Simulation summary

Crystal & Symmetry & System & Theory & Remark & Result \\
\hline
monoclinic Hf(HPO$_{4}$)$_{2}$·H$_{2}$O & #14 & - & r2SCAN+rVV10 shifted to the HSE06 gap & - & refractive index at long wavelengths 1.62; electronic permittivity 2.62; refractive index at 589 nm 1.63; birefringence at long wavelengths 0.023; birefringence at 589 nm 0.024; Abbe number 69 \\
monoclinic InPtPd$_{6}$ & #12 & - & DFT (r2SCAN) & - & shear modulus 51.3 GPa; Young's modulus 141 GPa; Poisson ratio 0.37; density 12.7 g/cm³; hydrostatic bulk modulus 183 GPa; universal anisotropy index 1.6 \\
triclinic LiH$_{2}$C$_{5}$O$_{4}$ & #2 & 300 K & DFT (r2SCAN) & - & isochoric heat capacity 1.81 MJ/(m³ K) \\
orthorhombic TaSi$_{2}$C$_{3}$ & #44 & - & DFT (r2SCAN) & - & lowest optical phonon at the zone centre (negative if imaginary) 165.2 cm⁻¹ \\
Pd$_{2}$B on AlN(0001) & - & - & r2SCAN with HSE06 band edges & this method failed its lab check & electron barrier 2.89 eV; hole barrier 2.72 eV \\
Sm2CoScO6 & P21/c & interstitial O & r2SCAN with HSE06 band edges & further charges may be stable; 4f levels left out & transition level above valence band (0/-2) 3.09 eV; transition level below conduction band (0/-2) 1.21 eV \\
monoclinic Al$_{3}$Zn & #12 & - & hybrid DFT (HSE06) & - & density of states within about 0.2 eV of the Fermi level 0.321 states/eV per atom; mean Fermi velocity 13.48 10⁵ m/s \\
tetragonal Al$_{4}$Cu$_{3}$Fe & #123 & - & DFT (r2SCAN) & metallic, and in good metals electrons carry most of the heat & bulk over shear modulus 1.87; longitudinal sound speed 6.32 km/s; transverse sound speed 3.53 km/s; mean sound speed 3.93 km/s; Debye temperature 503 K; minimum lattice thermal conductivity 1.4 W/(m K) \\
tetragonal BiZrY & #129 & - & MACE-MPA-0 (machine-learned potential) & - & elastic constant C44 37.03 GPa; Poisson's ratio (Hill average) 0.327 \\
orthorhombic TiSb$_{2}$ (titanium diantimonide) & #62 & - & DFT (r2SCAN) & - & energy of formation -0.4 eV per atom \\
cubic Pu$_{4}$KCl$_{12}$ & #204 & - & r2SCAN+U & - & field gradient Vzz (K) -0.07 ×10²¹ V/m²; field gradient's asymmetry (K) 0.07; quadrupole coupling size (K) 0.100 MHz; highest NQR line (K) 0.050 MHz; field gradient Vzz (Cl) 5.83 ×10²¹ V/m²; field gradient's asymmetry (Cl) 0.09 \\
rhombohedral InHf$_{2}$N & #160 & - & hybrid DFT (HSE06) & - & density of states within about 0.2 eV of the Fermi level 0.308 states/eV per atom; mean Fermi velocity 5.573 10⁵ m/s \\
tetragonal AlCd$_{2}$AgTe$_{4}$ & #121 & - & DD-r2SCANH with spin-orbit coupling & - & calculated band gap 1.9 eV \\
tetragonal Ni$_{2}$CoHf$_{3}$ & #123 & - & r2SCAN with spin–orbit coupling & - & spin magnetisation 0.10 T \\
orthorhombic Ga$_{2}$CaSe$_{2}$S$_{2}$ & #66 & - & DFT (r2SCAN) & - & bulk modulus 39 GPa \\
2H-tungsten diselenide & - & B-for-Se substitution (B$_{Se}$), at the chemical potential limit most favorable to the defect & r2SCAN+rVV10 with HSE06 band edges & - & formation energy with Fermi level in mid gap 2.67 eV \\
tetragonal Au$_{2}$Ag & #141 & - & DFT (r2SCAN) & - & unscreened plasma energy of free electrons 8.02 eV; least unscreened plasma energy over polarisations 7.91 eV; plasmonic quality −ε1/ε2 at 633 nm 6.7; sunlight absorbed by an opaque piece 18 %; daylight through a 10 nm film 64 %; width of hyperbolic range 0.00 eV \\
monoclinic Ga$_{2}$InSb$_{3}$ & #9 & O-for-Sb substitution (O$_{Sb}$), 4a site (0.37, 0.41, 0.11), most favorable growth conditions for the defect & r2SCAN+rVV10 with HSE06 band edges & - & formation energy with Fermi level in mid gap 2.24 eV \\
monoclinic VMnF$_{5}$ & #15 & - & r2SCAN+U & - & nearest neighbours (V–F) 1.90 Å; nearest neighbours (Mn–F) 2.04 Å \\
tetragonal NiK$_{2}$Cl$_{5}$ & #107 & - & DFT (PBEsol) & - & elastic constant C44 5.70 GPa; largest spin moment on one atom 0.648 μB; Poisson's ratio (Hill average) 0.325; longitudinal speed of sound in a polycrystal 3.104 km/s; transverse speed of sound in a polycrystal 1.579 km/s; elastic Debye temperature 177.1 K \\
orthorhombic GaPt$_{4}$Fe$_{3}$ & #47 & - & DFT (r2SCAN) & - & nearest neighbours (Fe–Pt) 2.63 Å; nearest neighbours (Pt–Ga) 2.69 Å \\
monoclinic NbBa$_{2}$N$_{3}$(010) surface & #15 & terminated by 2 Ba, with 2 N, 2 Ba and 2 N beneath & DFT (r2SCAN) & - & outer atoms move out from slab middle (Ba) -0.13 Å \\
orthorhombic MgLa$_{2}$H$_{8}$ & #71 & - & DFT (r2SCAN) & - & hole mass (along c) 0.40 m_e; hole mass (along a) 0.42 m_e; hole mass (along b) 0.46 m_e \\
Ba4MgIn3 & R-3m & - & DFT (PBEsol) & - & lowest optical phonon at the zone centre (negative if imaginary) 39.90 cm⁻¹ \\